DFT-r2SCAN predicts that MoAu3Ni in C2/c, no. 15 has a mean distance from the Au site to its 12 nearest neighbours of 2.825 Å.